DFT results

[MACE-MPA-0+D3(BJ) (machine-learned potential)] C₂H₂N₂O (Pnma), at 1 gigapascals: average volume per atom = 11.1 Å³/atom
[DFT-HSE06] Al5PSb4 (I-4), at 1.5 GPa: average volume per atom = 26.7 Å³/atom